First-principles data

At the PET-OMat-S (machine-learned potential) level, IrCu4Al5 [P4/mmm] (remark: doubtful: it relaxed to a cell whose proportions differ from the given one's by over 8%; without LO-TO splitting) shows a highest optical phonon frequency at Γ of 366 cm^-1.
At the HISS level, Mn3Ga [Fm-3m] (remark: without LO-TO splitting) shows a highest optical phonon frequency at Γ of 209 cm^-1.